DFT results

O6 Te2 Zr1 (P-3m1) was studied in SevenNet-l3i5+D3(BJ) (machine-learned potential), where its cell volume equals 155.3 Å³ and its number of atoms in the cell equals 9. Within r2SCAN+D3(BJ), C1 F2 Sc2 (R-3m) is found to have a cell volume (hexagonal axes) of 194.6 Å³ and a number of atoms in the cell of 15. Within r²SCAN, Mg5ZnS6 (P4/mmm) is found to have a cell volume (Z = 1) of 208.6 Å³. Within GGA-PBEsol, Au1 Pt5 (P4/mmm) is found to have a cell volume of 92.08 Å³, a number of atoms in the cell of 6 and a volume per atom of 15.35 Å³. L12 VPt₃ was studied in GGA-PBEsol, where its cell volume equals 57.94 Å³ and its number of formula units Z equals 1. LiAgPbSe2 (P2/c) was studied in GGA-PBEsol, where its cell volume equals 238.5 Å³, its number of atoms in the cell equals 10 and its volume per atom equals 23.85 Å³. Within GGA-PBE, Fe7 Mn8 Ni1 (Pm-3m) is found to have a cell volume of 180.2 Å³ and a number of atoms in the cell of 16. Cs1 Ge2 Pd1 Rb1 (P-1) was studied in GGA-PBEsol, where its cell volume equals 311.1 Å³ and its number of formula units Z equals 2. Ru was studied in vdW-DF-cx, where its cell volume equals 26.79 Å³ and its number of atoms in the cell equals 2. Cu3 La2 Pd1 (Fmmm) was studied in r²SCAN, where its cell volume (48 atoms) equals 1009 Å³. In2AlGaB2N6 (P1) was studied in r²SCAN, where its cell volume equals 133.8 Å³, its number of formula units Z equals 1 and its volume per atom equals 11.15 Å³. Within r²SCAN, B4 C2 Na2 O10 (P1) is found to have a cell volume (Z = 1) of 212.2 Å³ and a volume per atom of 11.79 Å³. Within SevenNet-0 (machine-learned potential), F6 Hg2 Sn1 (P-31m) is found to have a cell volume of 158.6 Å³ and a number of atoms in the cell of 9. Within MACE-MPA-0 (machine-learned potential), C1 Ge1 Mo2 Si1 Sr1 (P4mm) is found to have a cell volume of 102.2 Å³ and a number of atoms in the cell of 6. Within r²SCAN, ScZn4Ge2 (P-3m1) is found to have a cell volume (7 atoms) of 127.7 Å³ and a volume per atom of 18.24 Å³. Within HSE, B2 Na1 O6 Rb2 Sc1 (P-3m1) is found to have a cell volume (Z = 1) of 155.4 Å³ and a volume per atom of 12.95 Å³. La1 Si1 Zn3 (I4mm) was studied in WC, where its cell volume (Z = 2) equals 180.1 Å³. Within r²SCAN, Fe1 K1 S2 (R-3c) is found to have a cell volume (hexagonal axes, 48 atoms) of 1212 Å³ and a volume per atom of 25.25 Å³. Within PET-OMat-S (machine-learned potential), Cr1 Mn1 O4 (Cmmm) is found to have a cell volume (12 atoms) of 117.7 Å³. Within PET-OMat-S+D3(BJ) (machine-learned potential), Bi1 Sb3 Se3 Te3 (Cm) is found to have a cell volume of 590.9 Å³ and a number of atoms in the cell of 20. Hf1 Hg1 La1 Sb3 (P2₁/m) was studied in r2SCAN+D3(BJ), where its cell volume equals 324.0 Å³ and its number of atoms in the cell equals 12. Within EAM (force field), Fe1 Ni8 Pt3 (P2/m) is found to have a cell volume (Z = 1) of 137.9 Å³. Sr3Zn2Al7 (R-3m) was studied in r²SCAN, where its cell volume (hexagonal axes, 36 atoms) equals 771.8 Å³ and its volume per atom equals 21.44 Å³. Within PET-OMat-S (machine-learned potential), Mo1 N2 Ti1 (P3m1) is found to have a cell volume of 48.40 Å³, a number of formula units Z of 1 and a volume per atom of 12.10 Å³.